compound	space group	case	theory	remark	result
CaGeSiO5	C2/c	Li on Ca's site	r²SCAN with HSE06 band edges	further charges may be stable	zero-phonon transition energy for electron capture by the q = 0 defect 4.17 eV; d_FC (electron capture, initial charge state 0) 1.39 eV; mean phonon energy E_ph for capture of an electron by the 0 charge state 68 meV; lower-bound estimate of the Huang–Rhys parameter S for electron trapping in charge state 0 20.5; configuration-coordinate crossing-point barrier for electron capture by the 0 charge state 1.40 eV; photoluminescence peak energy for radiative recombination of a conduction-band electron with the defect in charge state 0 2.79 eV
α-V₂O₅	-	Liᵢ center	r²SCAN+rVV10 with HSE06 band edges	further charges may be stable	zero-phonon line energy E_ZPL for capture of a hole by the defect with charge 0 2.85 eV; structural relaxation energy after a defect of charge 0 captures a hole 0.39 eV; average phonon energy for hole capture in charge state 0 80 meV; lower bound on the Huang–Rhys factor S for hole capture in charge state 0 4.8; classical nonradiative hole-trapping barrier (defect charge 0 before capture) 3.93 eV; luminescence peak if a centre of charge 0 captures a hole radiatively 2.46 eV